Computed values

- Sc₃Se₂S₂ (C2/m, monoclinic): r2SCAN cell volume (Z = 2) 298.0 Å³